DFT results

Na4PdPtH4 (Cmmm)
functional: optB88-vdW
N(E) within ~0.2 eV of EF: 0.061 states/eV per atom